Simulation summary

compound	symmetry	theory	highest polar longitudinal frequency [cm-1]
Al$_5$CuTe$_8$	C2, no. 5	r2SCAN and r2SCAN+rVV10	362
Ba3(PO4)2	R-3m	DFT (r2SCAN)	1113
CoCaAs$_2$O$_7$	P2$_1$/c, no. 14	r2SCAN+U and HSE06	949
Gd3ScO6	Cmc21	r2SCAN and HSE06	683
Ca$_8$N$_4$Se	F$\bar{4}$3m, no. 216	DFT (r2SCAN)	458
CuI$_2$O$_6$	P2$_1$, no. 4	r2SCAN and HSE06	826
CoSrSbO$_5$	C2/c, no. 15	r2SCAN+U and HSE06	819
ordered AlSb$_{0.5}$As$_{0.5}$	P$\bar{4}$m2, no. 115	r2SCAN and r2SCAN+rVV10	365
Sc$_2$Se$_2$S	Immm, no. 71	DFT (r2SCAN)	369
Sr$_6$GeO$_8$	Fm$\bar{3}$m, no. 225	DFT (r2SCAN)	516
MoCsP$_2$O$_7$	P2$_1$/c, no. 14	r2SCAN+U and HSE06	1265
β-CaB$_2$H$_8$	P4$_2$/m, no. 84	DFT (r2SCAN)	2477
CrSO$_4$·5H$_2$O	P$\bar{1}$, no. 2	r2SCAN+U+rVV10 and HSE06	3659
MgH$_2$S$_2$O$_8$	P2$_1$/c, no. 14	DFT (r2SCAN)	3358
NiSnOS	P-1	r2SCAN and HSE06	596
Ca2In2O5	Pnma	DFT (r2SCAN)	646